First-principles data

Task: estimate the r2SCAN result for Al₅ScTi₂ (I4/mmm, #139).
Answer: energy above the hull (EAH) 22 meV atom⁻¹, cohesive energy (E_coh) 4.38 eV per atom, density of states at the Fermi level 0.54 per eV per atom, bare linear specific-heat coefficient γ_b 10.24 mJ/(mol K²) and density 3.44 g cm⁻³

Q: What does r2SCAN give for Ti8MoBi2 (C2/m)?
A: The energy above the hull (EAH) is 81 meV atom⁻¹, the cohesive energy (E_coh) is 4.41 eV per atom, the density of states at the Fermi level is 0.60 per eV per atom, the bare linear specific-heat coefficient γ_b is 15.5 mJ/(mol K²), the density is 7.26 g cm⁻³ and the SOC-corrected formation energy is -0.056 eV per atom.

Task: estimate the PBEsol+DMFT result for CoPtRhW (Ama2, #40) (1 + 1 superlattice).
Answer: Sommerfeld coefficient 11.164 mJ/(mol K²)

Q: What does r2SCAN+rVV10 give for SbTbZr (I4/mmm, #139) (remark: 4f levels left out)?
A: The energy above the hull (EAH) is 0.0 meV atom⁻¹, the density of states at the Fermi level is 0.94 per eV per atom, the bare linear specific-heat coefficient γ_b is 6.60 mJ/(mol K²), the density is 8.19 g cm⁻³ and the SOC-corrected formation energy is -0.962 eV per atom.

Q: What does r2SCAN give for Mn₅PdS₈ (F-43m, #216)?
A: The energy above the hull (EAH) is 36 meV atom⁻¹, the cohesive energy (E_coh) is 3.98 eV per atom, the density of states at the Fermi level is 0.35 per eV per atom, the bare linear specific-heat coefficient γ_b is 11.6 mJ/(mol K²) and the density is 4.15 g cm⁻³.

Q: What does PBEsol+DMFT give for Ca₂Cr₂N₃ (C2/m, #12)?
A: The Sommerfeld coefficient is 14.154 mJ/(mol K²).

Task: estimate the r2SCAN, harmonic result for Be2SiO4 (I-42d).
Answer: upper-to-lower edge frequency ratio of the lowest phonon band gap (r2SCAN, 1 if no gap) 1, zero-point energy (ZPE) calculated with r2SCAN 110.3 meV atom⁻¹ and S_vib(298 K, r2SCAN) 60.2 J/(mol K)
Measurements on Be2SiO4 (R-3) find a standard entropy of 64.19 J/(mol K) (single crystal, 298.15 K, low-temperature calorimetry).

Task: estimate the r2SCAN+rVV10 result for AsTeU (P4/nmm, #129).
Answer: energy above the hull (EAH) 9 meV atom⁻¹, cohesive energy (E_coh) 4.84 eV per atom, density of states at the Fermi level 0.77 per eV per atom, bare linear specific-heat coefficient γ_b 5.43 mJ/(mol K²), density 9.46 g cm⁻³ and SOC-corrected formation energy -0.975 eV per atom
Experiment gives AsTeU (UGeTe type, I4/mmm) a density of 9.836 g/cm³ (X-ray diffraction).

Task: estimate the r2SCAN result for Al₄Au₃PtY₂ (P-4m2, #115).
Answer: energy above the hull (EAH) 31 meV atom⁻¹, cohesive energy (E_coh) 4.73 eV per atom, density of states at the Fermi level 0.42 per eV per atom, bare linear specific-heat coefficient γ_b 9.9 mJ/(mol K²), density 9.29 g cm⁻³ and SOC-corrected formation energy -0.902 eV per atom

Task: estimate the r2SCAN+rVV10 result for ordered K₀.₅Li₀.₅Se (I-42d, #122).
Answer: energy above the hull (EAH) 115 meV atom⁻¹, cohesive energy (E_coh) 3.00 eV per atom, density of states at the Fermi level 0.14 per eV per atom, bare linear specific-heat coefficient γ_b 0.64 mJ/(mol K²) and density 3.01 g cm⁻³

Q: What does r2SCAN give for AgGe₂LaMn (I-4m2, #119)?
A: The energy above the hull (EAH) is 26 meV atom⁻¹, the cohesive energy (E_coh) is 4.11 eV per atom, the density of states at the Fermi level is 0.38 per eV per atom, the bare linear specific-heat coefficient γ_b is 4.50 mJ/(mol K²) and the density is 7.27 g cm⁻³.

Task: estimate the PBEsol+DMFT result for Hf₅Ni (P4/mmm, #123).
Answer: Sommerfeld coefficient 14.820 mJ/(mol K²)

Task: estimate the r2SCAN+rVV10 result for AuK₂Sb (Cmcm, #63).
Answer: phonon contribution to the entropy (T = 50 K) 44.4 J/(mol K), phonon contribution to the entropy (T = 100 K) 94.8 J/(mol K), phonon contribution to the entropy (T = 200 K) 157.6 J/(mol K), phonon contribution to the entropy (T = 298 K) 196.4 J/(mol K), phonon contribution to the entropy (T = 600 K) 265.2 J/(mol K) and phonon contribution to the entropy (T = 1000 K) 316.0 J/(mol K)

Q: What does PBEsol+DMFT give for a (0001)-oriented Pt₂Rh₇ surface (P-31m, #162) (6.6 Å film)?
A: The Sommerfeld coefficient is 46.143 mJ/(mol K²).

Task: estimate the r2SCAN result for Hf2TiNi3PdAs4 (Pm).
Answer: energy above the hull (EAH) 9 meV atom⁻¹, cohesive energy (E_coh) 5.06 eV per atom, density of states at the Fermi level 0.11 per eV per atom, bare linear specific-heat coefficient γ_b 3.0 mJ/(mol K²), density 9.36 g cm⁻³ and SOC-corrected formation energy -0.792 eV per atom

Q: What does r2SCAN give for Cu₂MgY (P6₃/mmc, #194)?
A: The energy above the hull (EAH) is 20 meV atom⁻¹, the cohesive energy (E_coh) is 3.60 eV per atom, the density of states at the Fermi level is 0.77 per eV per atom, the bare linear specific-heat coefficient γ_b is 7.28 mJ/(mol K²) and the density is 5.39 g cm⁻³.

Task: estimate the r2SCAN result for grossite calcium dialuminate (CaAl4O7).
Answer: molar heat capacity at constant volume at 50 K 19 J/(mol K), molar heat capacity at constant volume at 100 K 67 J/(mol K), molar heat capacity at constant volume at 200 K 146 J/(mol K), molar heat capacity at constant volume at 298 K 198 J/(mol K), molar heat capacity at constant volume at 600 K 264 J/(mol K) and molar heat capacity at constant volume at 1000 K 286 J/(mol K)
Experiment gives it a heat capacity of 48 cal/(mol K) (298 K).

Task: estimate the r2SCAN result for Hf₂MnZn (P4/mmm, #123).
Answer: energy above the hull (EAH) 50 meV atom⁻¹, cohesive energy (E_coh) 4.52 eV per atom, density of states at the Fermi level 0.48 per eV per atom, bare linear specific-heat coefficient γ_b 4.56 mJ/(mol K²), density 11.83 g cm⁻³ and SOC-corrected formation energy -0.166 eV per atom

Task: estimate the r2SCAN result for IrN₂Ti₄ (Cmcm, #63).
Answer: energy above the hull (EAH) 43 meV atom⁻¹, cohesive energy (E_coh) 6.52 eV per atom, density of states at the Fermi level 0.39 per eV per atom, bare linear specific-heat coefficient γ_b 6.37 mJ/(mol K²), density 7.90 g cm⁻³ and SOC-corrected formation energy -1.455 eV per atom

Task: estimate the r2SCAN+U result for Co₂LiO₄ (P2/m, #10).
Answer: molar heat capacity at constant volume at 50 K 8.4 J/(mol K), molar heat capacity at constant volume at 100 K 30.8 J/(mol K), molar heat capacity at constant volume at 200 K 85.4 J/(mol K), molar heat capacity at constant volume at 298 K 121.1 J/(mol K), molar heat capacity at constant volume at 600 K 158.2 J/(mol K) and molar heat capacity at constant volume at 1000 K 168.7 J/(mol K)

Q: What does r2SCAN+rVV10 give for AgSe₄Sn₂ (Fd-3m, #227)?
A: The energy above the hull (EAH) is 52 meV atom⁻¹, the cohesive energy (E_coh) is 3.33 eV per atom, the density of states at the Fermi level is 0.44 per eV per atom, the bare linear specific-heat coefficient γ_b is 7.28 mJ/(mol K²), the density is 5.97 g cm⁻³ and the SOC-corrected formation energy is -0.336 eV per atom.

Task: estimate the r2SCAN result for Cu₆VZn₅ (Cmmm, #65).
Answer: energy above the hull (EAH) 50 meV atom⁻¹, cohesive energy (E_coh) 2.99 eV per atom, density of states at the Fermi level 0.28 per eV per atom, bare linear specific-heat coefficient γ_b 7.9 mJ/(mol K²) and density 8.32 g cm⁻³

Q: What does r2SCAN give for Mn2AlSi (I4/mmm)?
A: The phonon contribution to the entropy (T = 50 K) is 3.2 J/(mol K), the phonon contribution to the entropy (T = 100 K) is 20.0 J/(mol K), the phonon contribution to the entropy (T = 200 K) is 62.0 J/(mol K), the phonon contribution to the entropy (T = 298 K) is 94.8 J/(mol K), the phonon contribution to the entropy (T = 600 K) is 160.0 J/(mol K) and the phonon contribution to the entropy (T = 1000 K) is 210.0 J/(mol K).

Task: estimate the PBEsol+DMFT result for CoNi₂Si₄V₂ (P3m1, #156).
Answer: Sommerfeld coefficient 46.386 mJ/(mol K²)